First-principles data

| crystal | symmetry | theory | remark | result |
|---|---|---|---|---|
| amorphous As–Te–Se (5 at.% As, 27 at.% Te and 68 at.% Se) | - | r2SCAN+rVV10 | a learned potential made the glass | mean Born effective charge of arsenic 1.77 e; mean Born effective charge of selenium -0.52 e; mean Born effective charge of tellurium 0.91 e |
| tetragonal LaAg$_2$GaGe | P4/nmm | r²SCAN | - | CIE 1976 lightness 76; CIELAB a* (+ red, − green) -1; b* 3; C* value in CIELAB color space 3 |
| Pb3Cu3(PO4)4 | C2/c | r²SCAN | - | stiffness matrix element C$_{44}$ 30.9 GPa; stiffness matrix element C$_{55}$ 29.3 GPa; stiffness matrix element C$_{66}$ 31.9 GPa; stiffness matrix element C$_{15}$ -9.5 GPa; stiffness matrix element C$_{25}$ -6.4 GPa; stiffness matrix element C$_{35}$ -9.9 GPa |
| tetragonal Ni$_5$RuPt$_4$ | P4/mmm | r²SCAN | - | plasma frequency 5.59 eV; rms Fermi velocity ⟨v_F²⟩^(1/2) 4.10 ×10⁵ m/s; ρ$_0$ × λ 7.46 ×10⁻¹⁶ Ω m²; smallest intraband plasma frequency 4.24 eV; max. plasma freq. 6.16 eV; product of bulk resistivity and mean free path (ρ$_{0λ}$) along the optimal axis 6.11 ×10⁻¹⁶ Ω m² |
| trigonal Cd$_2$MnTe$_3$ | P3m1 | r2SCAN+rVV10 | - | hull distance 15 meV per atom; energy of cohesion 2.79 eV atom⁻¹; crystal density 5.50 g cm⁻³; DFT+SOC formation energy -0.510 eV atom⁻¹ |
| tetragonal V$_3$Cr$_2$Ru | P4/mmm | r²SCAN | - | ⟨q$_{Bader}$⟩(V) 0.67 e; ⟨q$_{Bader}$⟩(Cr) -0.38 e; ⟨q$_{Bader}$⟩(Ru) -1.24 e |
| monoclinic C$_{17}$H$_{15}$BrO | P2$_1$ | r2SCAN+rVV10 | - | ΔE$_f$ -0.06 eV atom⁻¹ |
| orthorhombic BiInS$_3$ | Pnma | r2SCAN + SOC | - | equilibrium electron-hole pair density of the undoped crystal at 900 K 3.3e+16 per cm³ |
| monoclinic Ni$_3$MnTe$_8$ | C2/m | r2SCAN+rVV10 | - | density of states at the Fermi level with spin-orbit coupling 0.49 per eV per atom |
| CaCu5-type YbNi$_5$ | - | r²SCAN | - | fractional change in magnetic moment per fractional change in volume 0.90; K 155 GPa |
| tetragonal (NH$_4$)$_2$VO(P$_2$O$_7$) | P4bm | HSE | - | theoretical energy gap 4.35 eV |
| orthorhombic Li$_3$AsSe$_4$ | Pmn2$_1$ | r²SCAN | - | hull distance 15 meV per atom; energy of cohesion 3.05 eV atom⁻¹; crystal density 3.55 g cm⁻³ |